DFT results

Within r2SCAN with HSE06 band edges, the point defect Sr_{La} in Ruddlesden-Popper SrLa2Al2O7 (at the chemical potential limit most favorable to the defect) (remark: further charges may be stable) is found to have a ΔE_f(q = +1) with the Fermi energy at the VBM of 1.51 eV, a ΔE_f(q = 0) with the Fermi energy at the VBM of 1.00 eV and a ΔE_f(q = -1) with the Fermi energy at the VBM of 1.74 eV. Within HSE06, monoclinic Li3ScU2Se6 [C2/m, monoclinic] is found to have a calculated band gap of 0.55 eV. Fd-3m Si(100) on I4/mcm TlSe(110) was studied in r2SCAN+rVV10, where its shortest interatomic distance across the interface equals 2.26 Å and its interface dipole potential equals 0.78 eV. Within r2SCAN, monoclinic CrAu5 [P2/m, monoclinic] (remark: not the ground state) is found to have a mean bond length between the Cr site and its 12 nearest neighbours of 2.880 Å. Within revTPSS, monoclinic SrGe3Te4 [Pm, monoclinic] (at the lattice parameters of BaGe3Te4) is found to have a calculated smallest direct gap of 0.640 eV. Mg14AlSi [Amm2] was studied in r2SCAN, where its spectral width of the indefinite-permittivity range equals 0.00 eV and its average imaginary part of the interband relative permittivity (800–2500 nm) equals 90. Within r2SCAN, Ca2Cu3O5 [Cmmm] is found to have a K_0 of 128 GPa. Within PET-MAD-S 1.6 (machine-learned potential), Ta3Ru3GeSi2 [P-62m] is found to have an E_form of -0.58 eV/atom.